[r²SCAN] tetragonal PtCu₃ in P4/nmm, no. 129, (001) biaxial strain, ε = -2.4%: strain perpendicular to the (001) plane = 4.387 %
[r²SCAN] tetragonal IrCoAl₂ in P4/mmm, no. 123, (001) biaxial strain, ε = +3%: strain perpendicular to the (001) plane = -1.892 %